Computed values

[revPBE] KZn4(BO3)3 in P2/c: enthalpy of formation = -1.84 eV/atom
[DFT (r2SCAN)] Ba4Bi3SbO12 in C2/m: enthalpy of formation = -2.11 eV/atom
[DFT (r2SCAN)] NbS2 in P42/mnm, at 2.5 GPa: lowest zone-center optical phonon frequency (negative if imaginary) = 29.13 cm⁻¹
[DFT (r2SCAN)] rhombohedral Zn2Au4AgMg in No. 166: zz component of the Zn electric-field-gradient tensor in its principal axis system = 0.28 ×10²¹ V/m², Zn quadrupolar asymmetry parameter ηQ = 0.00, Zn quadrupolar coupling magnitude = 0.812 MHz, maximum zinc nuclear quadrupole resonance (NQR) frequency = 0.244 MHz